Computed values

HSE run on CsRbHfF6 [P-31c] finished: computed smallest valence-to-conduction band separation at the same k-point = 8.75 eV, computed E_gap with SO coupling = 8.72 eV, computed minimum direct band gap with spin-orbit coupling = 8.74 eV